DFT results

monoclinic Li2ZrO3 (C2/c) / r²SCAN / unit-cell volume (Z = 4) 242.6 Å³ / volume per atom 10.11 Å³
Y4SnSbSe2 (P2/m) / r²SCAN / unit-cell volume 217.4 Å³ / number of formula units Z 1
WSnS$_5$ (I4mm) / PBEsol / unit-cell volume 414.4 Å³ / number of atoms in the cell 14
PtPdSi (F-43m) / MACE-MPA-0 (machine-learned potential) / unit-cell volume 210.2 Å³ / number of formula units Z 4